r²SCAN predicts that SrNiCuAu (Pm) (-0.5% biaxial strain in the (100) plane) has a V/N of 20.8 Å³ per atom.